Calculated properties

[DFT (r2SCAN)] Ca₂Ir₃PtSi₄ (P-4m2, #115): energy above hull = 69 meV/atom, cohesive energy = 5.95 eV/atom, states at Fermi level = 0.56 per eV per atom, unenhanced Sommerfeld coefficient = 13.1 mJ/(mol K²), density = 9.52 g/cm³, formation energy with spin-orbit coupling = -0.947 eV/atom
[DFT (r2SCAN)] VRuIr (Cmcm): energy above hull = 96 meV/atom, cohesive energy = 6.35 eV/atom, states at Fermi level = 0.99 per eV per atom, unenhanced Sommerfeld coefficient = 6.99 mJ/(mol K²), density = 14.01 g/cm³, formation energy with spin-orbit coupling = -0.327 eV/atom
[DFT (r2SCAN)] CoRu₂Al₃ (P4/mmm, #123): energy above hull = 22 meV/atom, cohesive energy = 5.33 eV/atom, states at Fermi level = 0.63 per eV per atom, unenhanced Sommerfeld coefficient = 8.94 mJ/(mol K²), density = 7.44 g/cm³
[DFT (r2SCAN)] Ca5Ga (P4/mmm): energy above hull = 50 meV/atom, cohesive energy = 2.37 eV/atom, states at Fermi level = 0.84 per eV per atom, unenhanced Sommerfeld coefficient = 11.82 mJ/(mol K²), density = 2.05 g/cm³
[DFT (r2SCAN)] EuAmZr₂O₇ (Imma, #74): energy above hull = 0.0 meV/atom, cohesive energy = 6.79 eV/atom, states at Fermi level = 0.56 per eV per atom, unenhanced Sommerfeld coefficient = 14.5 mJ/(mol K²), density = 7.62 g/cm³, formation energy with spin-orbit coupling = -3.564 eV/atom
[DFT (r2SCAN)] SrNi₄B₄ (P4₂/n, #86): energy above hull = 112 meV/atom, cohesive energy = 5.30 eV/atom, states at Fermi level = 0.39 per eV per atom, unenhanced Sommerfeld coefficient = 8.28 mJ/(mol K²), density = 6.23 g/cm³
[DFT (r2SCAN)] Sc2CuAu (P4/mmm): energy above hull = 13 meV/atom, cohesive energy = 4.41 eV/atom, states at Fermi level = 0.66 per eV per atom, unenhanced Sommerfeld coefficient = 6.20 mJ/(mol K²), density = 7.96 g/cm³, formation energy with spin-orbit coupling = -0.588 eV/atom
[DFT (r2SCAN)] Mg₅Rh₆Te (Cmmm, #65): energy above hull = 0.0 meV/atom, cohesive energy = 4.18 eV/atom, states at Fermi level = 0.24 per eV per atom, unenhanced Sommerfeld coefficient = 6.8 mJ/(mol K²), density = 7.99 g/cm³, formation energy with spin-orbit coupling = -0.551 eV/atom